Simulation summary

Q: What does HSE06 give for a Ge-on-As substitution in LiBaAs (P-6m2, #187)?
A: The ε(2+/+) − E<sub>v</sub> is 0.01 eV, the E<sub>c</sub> − ε(2+/+) is 1.22 eV, the ε(+/0) − E<sub>v</sub> is 0.17 eV, the E<sub>c</sub> − ε(+/0) is 1.05 eV, the ε(0/-) − E<sub>v</sub> is 0.65 eV and the E<sub>c</sub> − ε(0/-) is 0.58 eV.